magnesium silicon diphosphide (MgSiP<sub>2</sub>) (space group Pna2<sub>1</sub>, no. 33); r²SCAN shifted to the HSE06 gap; computed offset of the absorption onset above the band gap: 0.37 eV; threshold energy for direct absorption of 10 per micrometer: 3.28 eV; optical absorption coefficient for vertical transitions at a wavelength of 589 nm: 0.00 per μm; ideal solar cell efficiency for a 0.5 μm thick absorber with direct absorption only: 5.1 %
Ag3 F9 Hf1 (space group Cc, no. 9); r²SCAN shifted to the HSE06 gap; computed offset of the absorption onset above the band gap: 0.01 eV; threshold energy for direct absorption of 10 per micrometer: 1.25 eV; optical absorption coefficient for vertical transitions at a wavelength of 589 nm: 21 per μm; ideal solar cell efficiency for a 0.5 μm thick absorber with direct absorption only: 32.8 %
Be1 Cs1 Gd1 Te3 (space group Cmcm, no. 63); r²SCAN+rVV10 shifted to the HSE06 gap; computed offset of the absorption onset above the band gap: 0.14 eV; threshold energy for direct absorption of 10 per micrometer: 2.65 eV; optical absorption coefficient for vertical transitions at a wavelength of 589 nm: 0.85 per μm; ideal solar cell efficiency for a 0.5 μm thick absorber with direct absorption only: 18.2 %
Ag2 Al2 S1 Se3 (space group C2, no. 5); r²SCAN shifted to the HSE06 gap; computed offset of the absorption onset above the band gap: 0.18 eV; threshold energy for direct absorption of 10 per micrometer: 3.95 eV; optical absorption coefficient for vertical transitions at a wavelength of 589 nm: 0.00 per μm; ideal solar cell efficiency for a 0.5 μm thick absorber with direct absorption only: 9.3 %
Li3 Pa1 Pb2 S6 (space group C2/m, no. 12); r²SCAN shifted to the HSE06 gap; computed offset of the absorption onset above the band gap: 0.70 eV; threshold energy for direct absorption of 10 per micrometer: 3.54 eV; optical absorption coefficient for vertical transitions at a wavelength of 589 nm: 0.00 per μm; ideal solar cell efficiency for a 0.5 μm thick absorber with direct absorption only: 4.0 %
C16H8I2N2O2 (space group P21/c); r²SCAN+rVV10 shifted to the HSE06 gap; computed offset of the absorption onset above the band gap: 0.15 eV; threshold energy for direct absorption of 10 per micrometer: 1.68 eV; optical absorption coefficient for vertical transitions at a wavelength of 589 nm: 0.00 per μm; ideal solar cell efficiency for a 0.5 μm thick absorber with direct absorption only: 18.5 %
Ba1 Pb3 S4 (space group Cmmm, no. 65); r²SCAN+rVV10 shifted to the HSE06 gap; computed offset of the absorption onset above the band gap: 0.23 eV; threshold energy for direct absorption of 10 per micrometer: 2.37 eV; optical absorption coefficient for vertical transitions at a wavelength of 589 nm: 5.4 per μm; ideal solar cell efficiency for a 0.5 μm thick absorber with direct absorption only: 27.0 %
Br6 Mo1 Rb1 Tl1 (space group P-31c, no. 163); r²SCAN+U+rVV10 shifted to the HSE06 gap; computed offset of the absorption onset above the band gap: 0.33 eV; threshold energy for direct absorption of 10 per micrometer: 1.52 eV; optical absorption coefficient for vertical transitions at a wavelength of 589 nm: 3.0 per μm; ideal solar cell efficiency for a 0.5 μm thick absorber with direct absorption only: 21.6 %
BeZnGe2As4 (space group I-42m); r²SCAN shifted to the HSE06 gap; computed offset of the absorption onset above the band gap: 0.34 eV; threshold energy for direct absorption of 10 per micrometer: 1.91 eV; optical absorption coefficient for vertical transitions at a wavelength of 589 nm: 15 per μm; ideal solar cell efficiency for a 0.5 μm thick absorber with direct absorption only: 10.2 %
K2PdBr2Cl4 (space group I4/mmm); r²SCAN+rVV10 shifted to the HSE06 gap; computed offset of the absorption onset above the band gap: 0.72 eV; threshold energy for direct absorption of 10 per micrometer: 2.55 eV; optical absorption coefficient for vertical transitions at a wavelength of 589 nm: 0.010 per μm; ideal solar cell efficiency for a 0.5 μm thick absorber with direct absorption only: 10.7 %
Ba2 Cu4 Se6 U1 (space group P2<sub>1</sub>/c, no. 14); r²SCAN shifted to the HSE06 gap; computed offset of the absorption onset above the band gap: 0.20 eV; threshold energy for direct absorption of 10 per micrometer: 2.88 eV; optical absorption coefficient for vertical transitions at a wavelength of 589 nm: 0.23 per μm; ideal solar cell efficiency for a 0.5 μm thick absorber with direct absorption only: 17.6 %
Mn1 Te5 Zn4 (space group I-4, no. 82); r²SCAN+rVV10 shifted to the HSE06 gap; computed offset of the absorption onset above the band gap: 0.03 eV; threshold energy for direct absorption of 10 per micrometer: 3.07 eV; optical absorption coefficient for vertical transitions at a wavelength of 589 nm: 0.00 per μm; ideal solar cell efficiency for a 0.5 μm thick absorber with direct absorption only: 11.2 %
Cu1 F1 Ra1 S1 (space group P4/nmm, no. 129); r²SCAN shifted to the HSE06 gap; computed offset of the absorption onset above the band gap: 0.11 eV; threshold energy for direct absorption of 10 per micrometer: 3.50 eV; optical absorption coefficient for vertical transitions at a wavelength of 589 nm: 0.00 per μm; ideal solar cell efficiency for a 0.5 μm thick absorber with direct absorption only: 7.3 %
Dy1 N2 Pa1 Se1 (space group I4mm, no. 107); r²SCAN shifted to the HSE06 gap (remark: 4f levels left out); computed offset of the absorption onset above the band gap: 0.08 eV; threshold energy for direct absorption of 10 per micrometer: 2.98 eV; optical absorption coefficient for vertical transitions at a wavelength of 589 nm: 0.00 per μm; ideal solar cell efficiency for a 0.5 μm thick absorber with direct absorption only: 9.2 %
Al1 Bi2 Cs2 Na1 (space group Ibam, no. 72); r²SCAN shifted to the HSE06 gap+SOC; computed offset of the absorption onset above the band gap: 0.26 eV; threshold energy for direct absorption of 10 per micrometer: 1.69 eV; optical absorption coefficient for vertical transitions at a wavelength of 589 nm: 23 per μm; ideal solar cell efficiency for a 0.5 μm thick absorber with direct absorption only: 18.9 %
Sb1 Tl1 Zn1 (space group Pnma, no. 62); r²SCAN+rVV10 shifted to the HSE06 gap; computed offset of the absorption onset above the band gap: 0.32 eV; threshold energy for direct absorption of 10 per micrometer: 1.01 eV; optical absorption coefficient for vertical transitions at a wavelength of 589 nm: 81 per μm; ideal solar cell efficiency for a 0.5 μm thick absorber with direct absorption only: 6.8 %
Br6 Cu2 Tc1 (space group R-3, no. 148); r²SCAN+rVV10 shifted to the HSE06 gap; computed offset of the absorption onset above the band gap: 0.07 eV; threshold energy for direct absorption of 10 per micrometer: 1.81 eV; optical absorption coefficient for vertical transitions at a wavelength of 589 nm: 43 per μm; ideal solar cell efficiency for a 0.5 μm thick absorber with direct absorption only: 27.3 %
Cl3 Cs2 I1 Sn1 (space group I4mm, no. 107); r²SCAN+rVV10 shifted to the HSE06 gap; computed offset of the absorption onset above the band gap: 0.00 eV; threshold energy for direct absorption of 10 per micrometer: 3.06 eV; optical absorption coefficient for vertical transitions at a wavelength of 589 nm: 4.6 per μm; ideal solar cell efficiency for a 0.5 μm thick absorber with direct absorption only: 21.6 %
Br8 Fe2 Tc1 (space group C2/m, no. 12); r²SCAN+U+rVV10 shifted to the HSE06 gap; computed offset of the absorption onset above the band gap: 0.04 eV; threshold energy for direct absorption of 10 per micrometer: 1.78 eV; optical absorption coefficient for vertical transitions at a wavelength of 589 nm: 2.1 per μm; ideal solar cell efficiency for a 0.5 μm thick absorber with direct absorption only: 26.4 %
Cr2 K2 Mn1 Se6 (space group C2/m, no. 12); r²SCAN+rVV10 shifted to the HSE06 gap; computed offset of the absorption onset above the band gap: 0.29 eV; threshold energy for direct absorption of 10 per micrometer: 1.47 eV; optical absorption coefficient for vertical transitions at a wavelength of 589 nm: 14 per μm; ideal solar cell efficiency for a 0.5 μm thick absorber with direct absorption only: 13.3 %
Cu2 S2 Sr1 (space group Fddd, no. 70); r²SCAN shifted to the HSE06 gap; computed offset of the absorption onset above the band gap: 0.22 eV; threshold energy for direct absorption of 10 per micrometer: 3.03 eV; optical absorption coefficient for vertical transitions at a wavelength of 589 nm: 0.89 per μm; ideal solar cell efficiency for a 0.5 μm thick absorber with direct absorption only: 19.2 %
Na2Ba2BiSb (space group P-6m2); r²SCAN+rVV10 shifted to the HSE06 gap; computed offset of the absorption onset above the band gap: 0.54 eV; threshold energy for direct absorption of 10 per micrometer: 1.79 eV; optical absorption coefficient for vertical transitions at a wavelength of 589 nm: 22 per μm; ideal solar cell efficiency for a 0.5 μm thick absorber with direct absorption only: 14.0 %
Ca2 Cu1 La1 Se4 (space group Cmcm, no. 63); r²SCAN+rVV10 shifted to the HSE06 gap; computed offset of the absorption onset above the band gap: 0.83 eV; threshold energy for direct absorption of 10 per micrometer: 3.08 eV; optical absorption coefficient for vertical transitions at a wavelength of 589 nm: 0.00 per μm; ideal solar cell efficiency for a 0.5 μm thick absorber with direct absorption only: 8.4 %
Ag1 Hf1 S4 Sc1 (space group Imma, no. 74); r²SCAN shifted to the HSE06 gap; computed offset of the absorption onset above the band gap: 0.17 eV; threshold energy for direct absorption of 10 per micrometer: 3.01 eV; optical absorption coefficient for vertical transitions at a wavelength of 589 nm: 2.6 per μm; ideal solar cell efficiency for a 0.5 μm thick absorber with direct absorption only: 24.1 %
CsLiHgSe2 (space group I-4m2); r²SCAN+rVV10 shifted to the HSE06 gap; computed offset of the absorption onset above the band gap: 0.07 eV; threshold energy for direct absorption of 10 per micrometer: 2.78 eV; optical absorption coefficient for vertical transitions at a wavelength of 589 nm: 4.3 per μm; ideal solar cell efficiency for a 0.5 μm thick absorber with direct absorption only: 25.4 %
Ba6 Cl1 I2 N3 (space group P-3m1, no. 164); r²SCAN+rVV10 shifted to the HSE06 gap; computed offset of the absorption onset above the band gap: 0.51 eV; threshold energy for direct absorption of 10 per micrometer: 2.96 eV; optical absorption coefficient for vertical transitions at a wavelength of 589 nm: 0.21 per μm; ideal solar cell efficiency for a 0.5 μm thick absorber with direct absorption only: 13.2 %
Ag2 Ge1 Hg1 Se2 Te2 (space group C2, no. 5); r²SCAN+rVV10 shifted to the HSE06 gap; computed offset of the absorption onset above the band gap: 0.06 eV; threshold energy for direct absorption of 10 per micrometer: 1.46 eV; optical absorption coefficient for vertical transitions at a wavelength of 589 nm: 22 per μm; ideal solar cell efficiency for a 0.5 μm thick absorber with direct absorption only: 17.3 %
Co1 Mg1 Mn3 O8 (space group R-3m, no. 166); r²SCAN+U shifted to the HSE06 gap; computed offset of the absorption onset above the band gap: 0.32 eV; threshold energy for direct absorption of 10 per micrometer: 3.04 eV; optical absorption coefficient for vertical transitions at a wavelength of 589 nm: 0.00 per μm; ideal solar cell efficiency for a 0.5 μm thick absorber with direct absorption only: 9.2 %
Co1 Ta1 Te2 (space group P3m1, no. 156); r²SCAN+rVV10 shifted to the HSE06 gap; computed offset of the absorption onset above the band gap: 0.29 eV; threshold energy for direct absorption of 10 per micrometer: 1.13 eV; optical absorption coefficient for vertical transitions at a wavelength of 589 nm: 25 per μm; ideal solar cell efficiency for a 0.5 μm thick absorber with direct absorption only: 22.1 %
Cl2 S2 Y1 (space group P-1, no. 2); r²SCAN+rVV10 shifted to the HSE06 gap; computed offset of the absorption onset above the band gap: 0.11 eV; threshold energy for direct absorption of 10 per micrometer: 3.51 eV; optical absorption coefficient for vertical transitions at a wavelength of 589 nm: 0.00 per μm; ideal solar cell efficiency for a 0.5 μm thick absorber with direct absorption only: 4.9 %
Cd1 Rb4 Sb2 (space group R-3m, no. 166); r²SCAN+rVV10 shifted to the HSE06 gap; computed offset of the absorption onset above the band gap: 0.61 eV; threshold energy for direct absorption of 10 per micrometer: 2.37 eV; ideal solar cell efficiency for a 0.5 μm thick absorber with direct absorption only: 16.7 %
ordered Mg<sub>0.8</sub>Hg<sub>0.2</sub>S (space group R3m, no. 160); r²SCAN shifted to the HSE06 gap; computed offset of the absorption onset above the band gap: 0.01 eV; threshold energy for direct absorption of 10 per micrometer: 4.23 eV; optical absorption coefficient for vertical transitions at a wavelength of 589 nm: 0.00 per μm; ideal solar cell efficiency for a 0.5 μm thick absorber with direct absorption only: 16.3 %